{"compound": "PbFe(TeO₃)₂", "space_group": "C2/c", "method": "r2SCAN+U+rVV10", "unit-cell volume (40 atoms) [Å³]": 679.2, "volume per atom [Å³]": 16.98}
{"compound": "ZnSbCl₇", "space_group": "C2/m", "method": "r2SCAN+rVV10", "unit-cell volume [Å³]": 898.2, "number of formula units Z": 4}
{"compound": "α-MnS", "space_group": "Fm3̄m", "method": "vdW-DF3-opt2", "unit-cell volume (Z = 4) [Å³]": 131.5}
{"compound": "BaHfRhP₂", "space_group": "F222", "method": "r²SCAN", "unit-cell volume [Å³]": 442.6, "number of atoms in the cell": 20}
{"compound": "1T-VBr₂", "method": "r2SCAN+D3(BJ)", "remark": "not the ground state", "unit-cell volume [Å³]": 76.68, "number of formula units Z": 1}
{"compound": "Sc₂Sb₂S₃Te₃", "space_group": "Cm", "method": "PBE+D3(BJ)", "unit-cell volume (20 atoms) [Å³]": 533.1}
{"compound": "V₄PtB₄", "space_group": "Immm", "method": "r²SCAN", "unit-cell volume (Z = 2) [Å³]": 175.3}
{"compound": "CrSeI", "space_group": "I4₁md", "method": "r²SCAN", "unit-cell volume [Å³]": 638.4, "number of formula units Z": 8}
{"compound": "Mn₂NiIr", "space_group": "Pmmm", "method": "r²SCAN", "unit-cell volume [Å³]": 51.32, "number of formula units Z": 1, "volume per atom [Å³]": 12.83}
{"compound": "BiInS₂", "space_group": "C2/m", "method": "r2SCAN+rVV10", "unit-cell volume [Å³]": 822.7, "number of atoms in the cell": 32}
{"compound": "CdSb4", "space_group": "P21/c", "method": "PBE", "unit-cell volume [Å³]": 339.5, "number of formula units Z": 2}
{"compound": "Ti2HfMoC4", "space_group": "C2/m", "method": "r²SCAN", "unit-cell volume (Z = 2) [Å³]": 171.3}
{"compound": "C₇H₃KN₂O₆", "space_group": "C2/c", "method": "r2SCAN+rVV10", "unit-cell volume [Å³]": 863.4, "number of atoms in the cell": 76, "volume per atom [Å³]": 11.36}
{"compound": "TaSn", "space_group": "P6₃mc", "method": "PBEsol", "unit-cell volume (Z = 4) [Å³]": 189.0}
{"compound": "IrAu₃", "space_group": "Pm3̄m", "method": "SevenNet-0 (machine-learned potential)", "unit-cell volume [Å³]": 68.25, "number of formula units Z": 1}
{"compound": "B1 RbBr", "method": "PBE+SOC", "unit-cell volume [Å³]": 345.1, "number of atoms in the cell": 8}